Simulation summary

Fe12BP5 in P-62m, no. 189 / r2SCAN / magnetic anisotropy field μ₀H_K calculated self-consistently with r²SCAN 2.0 T / magnetic hardness parameter κ (self-consistent r2SCAN) 0.87 / theoretical maximum BH product from self-consistent r2SCAN calculations 360 kJ/m³ / μ_0M (r2SCAN) 1.35 T
ScVIr2Sb2 in Pmn21 / r2SCAN shifted to the HSE06 gap / static index of refraction (electronic only) 3.99 / ε_∞ 15.9 / refractive index at 589 nm 5.54 / birefringence in the long-wavelength limit 0.024 / birefringence at 589 nm 0.332 / direct absorption onset at α = 1 μm⁻¹ 1.77 eV